First-principles data

Na5GaGe2 in P2_1/m, electrons by HSE06+SOC -> (S²σ/τ)_max at T = 300 K subject to abs(S) ≥ 100 μV/K 1.5 ×10¹⁰ W/(m K² s), (S²σ/τ)_max at T = 600 K subject to abs(S) ≥ 100 μV/K 6.5 ×10¹⁰ W/(m K² s)
Ba2Pd3 in Cmce by r2SCAN -> occupation n_5p per Ba atom 6.0, occupied Ba 5p band centre relative to E_F -14.09 eV, occupation n_4d per Pd atom 9.6, occupied Pd 4d band centre relative to E_F -2.74 eV
Nb6VPd in I4/mmm by r2SCAN -> slope of ln(magnetic moment) vs. ln(volume) 7.93, bulk modulus 171 GPa
Cu2HgSnSe2S2 in Fmm2, electrons by r²SCAN+SOC (remark: The undoped crystal's own electrons and holes change the coefficient by 10 μV/K or more up to 10¹⁸ per cm³ at 300 K, up to 10¹⁹ at 600 K and up to 10¹⁹ at 900 K, and the second set's often at heavier doping and lower temperature too. Those values hang on the gap, and on giving electrons and holes the same relaxation time. r2SCAN usually makes a gap too narrow. HSE06 gives these bands a gap of 0.54 eV) -> (S²σ/τ)_max at T = 300 K subject to abs(S) ≥ 100 μV/K 1.0 ×10¹⁰ W/(m K² s), (S²σ/τ)_max at T = 600 K subject to abs(S) ≥ 100 μV/K 4.3 ×10¹⁰ W/(m K² s), (S²σ/τ)_max at T = 900 K subject to abs(S) ≥ 100 μV/K 21 ×10¹⁰ W/(m K² s)
BaAu2SnBi in I-4m2 by r²SCAN+rVV10 -> principal component of the electric field gradient at the barium site 7.59 ×10²¹ V/m², quadrupole asymmetry parameter for barium 0.00, unsigned quadrupole coupling constant (QCC) of Ba 43.3 MHz, maximum barium nuclear quadrupole resonance (NQR) frequency 21.6 MHz, principal component of the electric field gradient at the tin site -15.6 ×10²¹ V/m², quadrupole asymmetry parameter for tin 0.00
V5O4(BO3)2 in P21212 by HSE06 -> magnitude of the largest V magnetic moment within atomic spheres 2.17 Bohr magnetons
Ca11AlSb9 in Iba2 by r²SCAN+rVV10 -> formation enthalpy -1.2 eV atom⁻¹
EuLu2O4 in Pnma by r2SCAN (remark: without LO-TO splitting) -> highest phonon wavenumber at q = 0 (without LO–TO splitting) 608 cm-1
ScTa2(P2O7)3 in P2_1/c by HSE06 -> magnitude of the largest Ta magnetic moment within atomic spheres 0.20 Bohr magnetons
Ba2MnPdO6 in R-3m by r²SCAN+U shifted to the HSE06 gap -> long-wavelength refractive index 2.69, optical dielectric constant 7.22, n(589 nm) 3.29, birefringence Δn at long wavelengths 0.048, birefringence at 589 nm 0.396, photon energy hν at the 1 per micron onset of direct absorption 1.73 eV
Y2ScIn3Se6 in C2/m, Cd substituting for In (site 2 of 2), 1 in 12 by r2SCAN -> lattice parameter along the a axis 7.042 angstrom, lattice constant b 12.19 angstrom, lattice constant c 8.001 angstrom, mean dopant–neighbour distance over the 6 closest atoms 3.215 angstrom, volume change per atom -0.670 %
Cs2KReO4 in I-4 by r2SCAN -> energy above the convex hull 8 meV per atom, crystal binding energy relative to isolated atoms 4.46 eV atom⁻¹, density ρ 5.19 g/cm3, spin-orbit-corrected formation energy per atom -1.810 eV atom⁻¹
CsFeInF6 in C2 by r²SCAN+U -> occupation n_5p per Cs atom 6.0, barycentre of the filled part of the Cs 5p band referenced to the valence band edge E_v -7.52 eV, occupation n_3d per Fe atom 6.1, barycentre of the filled part of the Fe 3d band referenced to the valence band edge E_v -3.32 eV, occupation n_5s per In atom 0.4, barycentre of the filled part of the In 5s band referenced to the valence band edge E_v -7.44 eV
InGaSbAs in Pmm2 by sX-LDA -> calculated E_gap 0.0 eV
Mg2Cr3VS8 in R-3m, 600 K by r2SCAN -> frequency ω at which the normalized cumulative κ_L reaches 50% 54 cm-1, frequency ω at which the normalized cumulative κ_L reaches 90% 173 cm-1
D022 VNi3 in I4/mmm by revTPSS -> magnetic moment per atom 0.0 μB/atom
Sr2ZnRhO6 in R-3 by r2SCAN -> occupation n_3d per Zn atom 9.9, barycentre of the filled part of the Zn 3d band referenced to the valence band edge E_v -4.59 eV, occupation n_4d per Rh atom 6.5, barycentre of the filled part of the Rh 4d band referenced to the valence band edge E_v -4.77 eV, occupation n_2p per O atom 5.1, barycentre of the filled part of the O 2p band referenced to the valence band edge E_v -2.19 eV
FeIrBr6 in P-31c, 300 K by r²SCAN+U+rVV10 -> median velocity of phonons carrying heat along the best-conducting direction 1.3 km s⁻¹, median phonon scattering time for heat-carrying modes in the direction of best heat conduction 15 ps
Zr2AlSb3 in P-4m2 by r2SCAN -> V/N 23 Å3/atom
Rb2LiSn4 in P-1 by r2SCAN -> V/N 36 Å3/atom
Zr2Ta2Cu in I4/mmm by r2SCAN -> basal-plane ρ_e-ph at 300 K 34.68 micro-ohm cm, c-axis electron-phonon resistivity at 300 K 62.96 micro-ohm cm, EPC constant λ 0.769, electron mean free path (EMFP) at 300 K 2.671 nm
α-CF4 in C2/c, at 2 GPa by LDA (remark: doubtful) -> orientationally averaged effective hole mass (harmonic average) 6.715 m_0
GaGeTe3 in Cmc21 by r²SCAN+rVV10 -> real part ε_1 of the complex permittivity for 633 nm light 12, imaginary part of the dielectric function at 633 nm 8.6
BaSrAlGa3O8 in P3 by PBEsol -> average electron effective mass 0.36 m_0
Cu3Ag in P2_1/m by r2SCAN -> plasma frequency ω_p 8.42 eV, Fermi velocity v_F (rms) 11.4 ×10⁵ m/s, resistivity–mean free path product (ρλ) 8.04 ×10⁻¹⁶ Ω m², smallest intraband plasma frequency 8.29 eV, maximum plasma frequency 8.51 eV, resistivity–mean free path product along the best axis 7.74 ×10⁻¹⁶ Ω m²
Sr2MnGaO5 in Ima2 by HSE06 -> optical dielectric constant 3.96, refractive index n 1.99, birefringence Δn 0.089, reflectivity below the band gap 0.109, electronic polarizability 14.2 Å³ per formula unit
BaPtZn2 in Cmcm by r2SCAN -> unscreened free-carrier plasma energy ħω_p 4.20 eV, lowest principal unscreened plasma frequency 2.89 eV, position of the lowest plasmon resonance 6.42 eV, −ε′/ε″ (633 nm) 0.55, solar absorptance α_s (opaque) 40 %, luminous transmittance T_lum for a 10 nm thin film 37 %
LiUBrF4 in C2/m by r²SCAN+U -> absolute value of the spin moment μ_S at the U site (SOC included) 1.52 Bohr magnetons
(TaxV1−x)2O5 (x = 0.125) in C2/c, random alloy by HSE06 -> calculated electronic band gap E_g with SOC included 2.85 eV, calculated minimum direct band gap 3.08 eV, calculated bandgap bowing coefficient b 0.63 eV
HfIr2Zn in Fm-3m by r2SCAN (remark: doubtful) -> electronic DOS in a window of about ±0.4 eV centered on the Fermi energy 0.150 states/eV per atom
Ag2MgSnS4 in I-4, Mn dopant on a Sn site (Mn_Sn) by r²SCAN with HSE06 band edges (remark: further charges may be stable) -> (1+/0) CTL above the VBM 0.49 eV, (1+/0) CTL below the CBM 1.43 eV, (0/1-) CTL above the VBM 1.09 eV, (0/1-) CTL below the CBM 0.84 eV, (1-/2-) CTL above the VBM 1.69 eV, (1-/2-) CTL below the CBM 0.24 eV
LaPt4Zn6 in P-6m2 by r2SCAN -> imaginary dielectric function ε_2 (interband only) at 0.5 eV 133, imaginary dielectric function ε_2 (interband only) at 0.75 eV 101, imaginary dielectric function ε_2 (interband only) at 1 eV 62, imaginary dielectric function ε_2 (interband only) at 1.25 eV 34, imaginary dielectric function ε_2 (interband only) at 1.5 eV 26, imaginary dielectric function ε_2 (interband only) at 2 eV 18